Simulation summary

compound  space group  functional  result
wurtzite Si0.5Ge0.5  -  PBE  conventional cell volume (4 atoms) 88.41 Å³
BeHgS5Zn3  Imm2  r2SCAN  conventional cell volume (20 atoms) 392.2 Å³
BBr2KMgO3Zn  R3  mBEEF  conventional cell volume (hexagonal axes, Z = 3) 623.7 Å³
Rb2B4O5(OH)4·H2O  P-1  r2SCAN  conventional cell volume 477.0 Å³; number of formula units Z 2; volume per atom 10.84 Å³
ordered In0.25Al0.75P0.75As0.25  Pmm2  PBE  conventional cell volume 182.3 Å³; number of atoms in the cell 8
B2Fe2La3N3  I4/mmm  r2SCAN+rVV10  conventional cell volume (20 atoms) 285.9 Å³
Sc2Se3  Pnma  PET-MAD-S 1.6 (machine-learned potential)  conventional cell volume 424.5 Å³; number of atoms in the cell 20
Si2GeC  P-4m2  MS2  conventional cell volume 60.62 Å³; number of atoms in the cell 4; volume per atom 15.15 Å³
Cd3Se2Te3Zn2  R3m  r2SCAN+D3(BJ)  conventional cell volume (hexagonal axes) 882.4 Å³; number of formula units Z 3; volume per atom 29.41 Å³
La5Sb6Y  C2/m  PET-MAD-S 1.6 (machine-learned potential)  conventional cell volume 821.9 Å³; number of atoms in the cell 24
GeSc2Se  Fmmm  SevenNet-l3i5 (machine-learned potential)  conventional cell volume (64 atoms) 1346 Å³
HfSe6SnTa  P3m1  HSE06+D3(BJ)  conventional cell volume 205.1 Å³; number of atoms in the cell 9; volume per atom 22.79 Å³
ordered In0.75Al0.25P  P-4m2  GFN1-xTB (tight binding)  conventional cell volume 200.6 Å³; number of atoms in the cell 8; volume per atom 25.08 Å³
HfN3W2  P-3m1  PBE  conventional cell volume 64.42 Å³; number of atoms in the cell 6
As2GaN3  P3m1  r2SCAN-L  conventional cell volume 97.01 Å³; number of atoms in the cell 6
ZrTaSiSn  P3m1  r2SCAN  conventional cell volume (16 atoms) 328.4 Å³; volume per atom 20.53 Å³